First-principles data

Formula; Symmetry; System; Theory; Remark; Result
Co2BiAsS2; P21; on the lattice of Ir2BiAsS2; r²SCAN; doubtful; mean electron effective mass 1.95 m_e
Nb2Rh9Cu; P4/mmm; -; r²SCAN; -; "plasma frequency 4.83 eV; rms Fermi velocity 3.80 ×10⁵ m/s; resistivity times mean free path 9.15 ×10⁻¹⁶ Ω m²; lowest plasma frequency 3.90 eV; highest plasma frequency 5.24 eV; resistivity times mean free path along best axis 7.86 ×10⁻¹⁶ Ω m²"
Ti5Si3/α-Ga2O3(11-20); -; -; r²SCAN with HSE06 band edges; this method failed its lab check; "electron barrier 0.83 eV; hole barrier 3.80 eV"
Pa2BrCl8; C2/m; -; r²SCAN+rVV10; -; "electron density of states mass 7.2 m_e; effective density of conduction states at 300 K 4.8e+20 per cm³; distance to the next conduction band of its spin 0.12 eV; distance to the conduction bottom of the other spin 0.41 eV; hole mass 18 m_e; hole density of states mass 11 m_e"
SrMgIn3; I-4m2; -; r²SCAN; -; "mean on site force constant (Sr) 38 N/m; mean on site force constant (Mg) 54 N/m; mean on site force constant (In) 78 N/m"
CrXeF6; P21/c; -; r²SCAN+U+rVV10; -; "electrons per atom (filled shells, Cr 3d) 3.7; band centre from the valence band top (filled shells, Cr 3d) -3.33 eV; electrons per atom (filled shells, Xe 5p) 4.6; band centre from the valence band top (filled shells, Xe 5p) -2.59 eV; electrons per atom (filled shells, F 2p) 5.5; band centre from the valence band top (filled shells, F 2p) -3.27 eV"
BaAg2Au2; I4/mmm; -; r²SCAN; -; "interband ε2 (3 eV) 4.9; interband ε2 (5 eV) 5.7"
Ti6RuSn2; P-62m; -; r²SCAN; -; states at Fermi level with spin-orbit coupling 0.99 per eV per atom
Sr2Pd4InSn3; P-4m2; -; r²SCAN; -; states at Fermi level with spin-orbit coupling 0.51 per eV per atom
YCuSe2; P3m1; -; PET-OMAD-S (machine-learned potential); -; formation energy -1.23 eV/atom
rubidium hydrosulfide; Cmcm; -1% biaxial strain in the (001) plane; r²SCAN+D3(BJ); -; static dielectric constant 5.5
SnSi4Ge2C; Cm; -4.5% biaxial strain in the (001) plane; GFN1-xTB (tight binding); without LO-TO splitting; highest zone-center phonon frequency 673 cm-1
ordered V2In0.5Al0.5C; P-6m2; -; SOGGA; -; volume 12.3 Å³/atom
Ti2MnFeIr2Al2; P-4m2; -; r²SCAN; -; "states at Fermi level with spin-orbit coupling 0.50 per eV per atom; cohesive energy with spin-orbit coupling 5.38 eV/atom"
Lu-123 (Ba2LuCu3O7); -; -; r²SCAN; -; "log moment slope with log volume 0.04; hydrostatic bulk modulus 120 GPa"
alpha-WB; I41/amd; (001) surface; r²SCAN; -; surface energy 2.72 J/m2
N2H4·H2O; P3121; -; r²SCAN+rVV10 shifted to the HSE06 gap; -; "onset of direct absorption at 1 per μm 6.85 eV; theoretical onset above band gap 0.45 eV; onset of direct absorption at 10 per μm 7.54 eV; direct absorption at 589 nm 0.00 per μm; efficiency of an ideal solar cell 0.5 μm thick by direct absorption 0.0 %"
α-quartz GeO2; P3121; Hf on Ge's site next to P on Ge's site; PBE0; -; binding energy (positive if they attract) (Hf_Ge(0) + P_Ge(+1) → Hf_Ge–P_Ge(+1)) 0.36 eV
calcium tellurite; P21; -; r²SCAN; -; "elastic constant (C11) 29.6 GPa; elastic constant (C12) 15.5 GPa; elastic constant (C13) 15.6 GPa; elastic constant (C22) 97.7 GPa; elastic constant (C23) 17.5 GPa; elastic constant (C33) 81.2 GPa"
SrSnSe2; R-3m; -; DD-r²SCANH with spin-orbit coupling; -; theoretical band gap 1.77 eV
Sr2Ag5Al3; Ibam; -; r²SCAN; -; "interband ε2 (3 eV) 6.3; interband ε2 (5 eV) 3.6"
HfNiPtIn; F-43m; -; r²SCAN; -; "electrons per atom (filled shells, In 5s) 1.1; band centre from the Fermi level (filled shells, In 5s) -7.04 eV; electrons per atom (filled shells, In 5p) 2.5; band centre from the Fermi level (filled shells, In 5p) -3.81 eV"
glassy In25.2Hf8.8Al4.2O61.8; -; -; r²SCAN with HSE06's shift; a learned potential made the glass; refractive index at 633 nm 2.054
InGaS3; Cmc21; Ga monovacancy; r²SCAN+rVV10 with HSE06 band edges; further charges may be stable; "transition level above valence band (+3/+1) 0.70 eV; transition level below conduction band (+3/+1) 2.07 eV; transition level above valence band (+1/-1) 1.58 eV; transition level below conduction band (+1/-1) 1.19 eV"